r2SCAN+U run on Al7AsCdMn12O48Si11 [P1, triclinic] (remark: the magnetic order is undecided) finished: magnetic moment = 10.00 μB/formula unit
r²SCAN run on BLi2N2Na [I4/mmm, tetragonal] finished: magnetic moment = 0.00 μB/formula unit
GGA-PBEsol run on AgSe2Tm [P-42_1m, tetragonal] (remark: other calculations of this phase find no net moment) finished: magnetic moment = 1.88 μB/formula unit
r2SCAN+rVV10 run on OSc2Sn [P6_3/mmc, hexagonal] finished: magnetic moment = 0.00 μB/formula unit
HSE06+D3 run on zirconium(II) fluoride [P6_3/mmc, hexagonal] finished: magnetic moment = 0.00 μB/formula unit
r2SCAN+rVV10 run on tungsten dioxydifluoride [R3c, rhombohedral] finished: magnetic moment = 0.00 μB/formula unit
r2SCAN+rVV10 run on C5H5Cl2CuNO [P2_1/c, monoclinic] finished: magnetic moment = 0.00 μB/formula unit
r2SCAN+U run on Cr12Cs4Ni8O48RbTl3 [R3, rhombohedral] (remark: the magnetic order is undecided) finished: magnetic moment = 0.00 μB/formula unit
r²SCAN run on Bi2Ni3Mn2O12 [R-3] finished: magnetic moment = 4.00 μB/formula unit
HSE run on K2NiF4-type K2CoF4 [I4/mmm] finished: magnetic moment = 0.00 μB/formula unit
r²SCAN run on F2O2Rb2 [P2_1/c, monoclinic] finished: magnetic moment = 1.00 μB/formula unit
r²SCAN run on Ir2BeAl [Fm-3m] finished: magnetic moment = 0.00 μB/formula unit
r2SCAN+U run on Fe16O48Si15Sn [P1, triclinic] finished: magnetic moment = 0.00 μB/formula unit
r²SCAN run on In2PPd3 [Cmcm, orthorhombic] finished: magnetic moment = 0.00 μB/formula unit
r²SCAN run on AlTi5Zn4 [P4/mmm, tetragonal] (remark: doubtful) finished: magnetic moment = 4.26 μB/formula unit
r2SCAN+U run on Ag2MnF5 [C2/c] finished: magnetic moment = 0.00 μB/formula unit